DFT results

| Crystal | Space group | System | Theory | Remark | Result |
|---|---|---|---|---|---|
| BaEuHgTe3 | Cmcm | - | r2SCAN+rVV10 | - | magnitude of e²qQ/h at the Eu site 64.7 MHz; highest nuclear quadrupole resonance frequency of europium 18.5 MHz |
| ordered Zr0.5Ti0.5O2 | P2/c | Nb_Zr center | r2SCAN with HSE06 band edges | further charges may be stable | ZPL (h⁺ capture at q = 0) 3.46 eV; lattice reorganization energy λ (h⁺ capture, initial q = 0) 0.74 eV; mean energy of the phonons coupled to hole capture by a centre of charge 0 79 meV; lower bound to the Huang-Rhys S factor for hole capture at a centre in charge state 0 9.4; luminescence band maximum for radiative capture of a hole by the defect with charge 0 2.73 eV |
| Cs2MgPbTe4 | I-42m | - | PBEsol | - | calculated minimum direct band gap 0.638 eV |
| RbLiPbF6 | P-31c | - | r2SCAN | - | average Bader charge of Rb 0.94 e; average Bader charge of Li 0.92 e; average Bader charge of Pb 2.48 e; average Bader charge of F -0.72 e |
| Fm-3m CaSe(100) on Fm-3m LiI(100) | - | - | r2SCAN+rVV10 | - | interface separation energy 0.69 J/m2; shortest interfacial contact distance 2.66 Å; interface dipole Δ -0.86 eV |
| Cd4Cu | I4/mmm | at the lattice parameters of Au4Cu | PET-OMat-S (machine-learned potential) | - | lowest Γ-point phonon frequency excluding acoustic modes (imaginary reported as negative) 71.58 cm⁻¹ |
| Sc5MgZn6 | Immm | - | r2SCAN | - | incompressibility 78 GPa |
| hafnia | - | aluminum interstitial migration, polar orthorhombic, q=+3 | r2SCAN | 1 of the search's elastic bands or relaxations gave no result, which could hide a lower path; this method missed its lab check | ΔE_m ([0 0 1] direction) 2.13 eV |
| ordered Mg2Ta0.5Nb0.5N3 | C2 | - | PBEsol | - | average electron effective mass 0.39 m₀ |
| CsLa(SeO3)2 | C2/c | - | r2SCAN | - | formation energy relative to the convex hull 0.0 meV/atom; cohesive energy of the solid 4.58 eV atom⁻¹; density ρ 4.68 g/cm³ |
| Y2Pd3ZnSn4 | P-4m2 | - | r2SCAN | - | ΔH_f -0.7 eV atom⁻¹ |
| KBa4LaIn4O12 | Cmmm | (010) surface, slab: large | the study of adsorption in HSE06+D4 (starting from r2SCAN's structures) | - | energy of adsorption of CO from the D4-corrected HSE06 hybrid functional -0.82 eV |
| C2/m Ni3Sn4(100) on I-42d CdSiAs2(110) | - | - | r2SCAN+rVV10 with HSE06 band edges | this method failed a lab check: a barrier's change between two metals on one substrate | n-type Schottky barrier height 0.849 eV; p-type Schottky barrier height 0.605 eV |
| YZr4TiGe4 | P4/m | - | HISS+SOC | - | average volume per atom 19 Å³ per atom |
| ordered GaP0.25Sb0.75 | P3m1 | - | r2SCAN | - | lowest Γ-point phonon frequency excluding acoustic modes (imaginary reported as negative) 39.92 cm⁻¹ |
| Cs3Sr2NpO6 | C2/m | - | r2SCAN | - | unsigned on-site spin magnetic moment (Np, w/ SOC) 1.69 μB; net spin moment μ_S from a spin-orbit calculation 1.86 μB per formula unit |
| ScTeS | Cmcm | - | HSE06 | - | calculated band gap E_g 0.0 eV |
| VPd2/Si(110) Schottky contact | - | - | r2SCAN with HSE06 band edges | this method failed its lab check | n-type Schottky barrier height 0.63 eV; p-type Schottky barrier height 0.49 eV |
| Ca3InAs2N | Immm | - | r2SCAN | - | average Bader charge of Ca 1.43 e; average Bader charge of In 1.02 e; average Bader charge of As -1.78 e; average Bader charge of N -1.75 e |
| LuNiC2 | P4/nmm | - | PBEsol+SOC | - | density of states within about 0.2 eV of the Fermi energy 0.418 states/eV per atom |
| BaIn2P2 | P21/m | - | r2SCAN+rVV10 | - | formation energy relative to the convex hull 0.0 meV/atom; cohesive energy of the solid 3.69 eV atom⁻¹; density ρ 5.24 g/cm³ |
| SrVO3 | I4/mcm | - | r2SCAN+U | - | formation energy relative to the convex hull 0.0 meV/atom; density ρ 5.39 g/cm³ |
| Er2Ni2Sn (201) | P4/mbm | without spin polarization | r2SCAN | - | work function Φ 3.8 eV |
| Au3F8 | P21/c | - | r2SCAN+rVV10 and HSE06 | - | position of the strongest infrared absorption band 581 cm⁻¹; intensity of the strongest IR band 511 km/mol; total intensity of the IR-active modes 1821 km/mol; highest longitudinal-optic (LO) polar mode frequency 635 cm⁻¹ |
| K2BaYSe3I | P21/m | - | HSE06 | - | calculated min. direct gap 2.87 eV |
| Cs6K3AlSb4 | P63/mmc | (0001) surface, ending in half a plane of Cs over Sb, from the bulk band edges | r2SCAN+rVV10 | - | surface EA 1.2 eV |
| 2H-AuAlO2 | P63/mmc | - | MACE-MPA-0 (machine-learned potential) | - | lowest Γ-point phonon frequency excluding acoustic modes (imaginary reported as negative) 57.95 cm⁻¹ |
| VRh3(110) [Pm-3m] deposited on La2O3(0001) [P-3m1] | - | - | r2SCAN+rVV10 | this method failed a lab check: work of separation | interface separation energy 1.78 J/m2 |
| FrGaSeS | P-1 | - | r2SCAN+rVV10 shifted to the HSE06 gap | - | refractive index at 589 nm approximately along c* 2.09; refractive index at 589 nm in a direction 8° from the b axis 2.18; RI at 589 nm (along a) 2.25 |
| SrIrPdGa2 | P4/nmm | - | r2SCAN | - | bare intraband plasma frequency ħω_p 4.33 eV; smallest principal value of unscreened ħω_p 2.78 eV; position of the lowest plasmon resonance 13.06 eV; LSPR quality factor −ε′/ε″ (λ = 633 nm) 0.49; fraction of incident sunlight absorbed by an opaque specimen 36 %; luminous transmittance T_lum for a 10 nm thin film 28 % |
| dibarium trisilicate | P21/c | - | r2SCAN | - | dimensionless Fröhlich coupling strength for electrons 3.29; polaron binding energy E_pol (electron) 155 meV; electron polaron effective mass 0.96 m₀; averaged LO-phonon energy E_LO 45 meV |
| Ag2Sn3 | P-3m1 | - | HSE06 | - | calculated band gap E_g 0.0 eV |